Calculated properties

| formula | symmetry | system | theory | remark | result |
|---|---|---|---|---|---|
| niobium molybdenum oxide (NbMoO4) | Cmmm, No. 65 | (010) surface | HSE06, as a correction to r2SCAN+U+rVV10 | - | surface IP_HSE06 5.20 eV; surface EA (HSE06) 4.34 eV |
| scandium vanadium oxide (ScV3O9) | C2/c, No. 15 | (10-1) surface | HSE06, as a correction to r2SCAN+rVV10 | a learned potential puts a cut that couldn't be used 0.11 J/m² lower | surface IP_HSE06 10.29 eV; EA (HSE06, most stable surface) 6.18 eV |